First-principles data

At the PET-OMAD-S (machine-learned potential) level, CaMoO4 (I41/amd, no. 141) shows an elastic tensor component C44 of 23.64 GPa, an ω_max(Γ) of the simulation cell of 919.6 cm⁻¹, a ν (Hill average) of 0.333, a speed of sound (longitudinal, polycrystalline) of 5.486 km/s, a vt (polycrystal) of 2.744 km/s and a Debye temperature derived from elastic moduli of 373.8 K. Experiment gives CaMoO4 (I41/a) a Poisson's ratio of 0.29, a longitudinal speed of sound of 5.634 km/s (293 K, Hill average from single-crystal elastic constants) and a Debye temperature of 432.8 K (298 K, from elastic constants, Hill average from single-crystal elastic constants, ultrasonic pulse). Experiment gives CaMoO4 (tetragonal, I41/a) a transverse speed of sound of 3.066 km/s (single crystal, 298 K, Hill average of single-crystal constants, adiabatic, ultrasonic pulse). At the MACE-MPA-0+D3(BJ) (machine-learned potential) level, BeCu2I4 (I-42m, no. 121) shows an elastic tensor component C44 of 19.00 GPa, a ν (Hill average) of 0.290, a speed of sound (longitudinal, polycrystalline) of 2.865 km/s, a vt (polycrystal) of 1.557 km/s and a Debye temperature derived from elastic moduli of 169.8 K.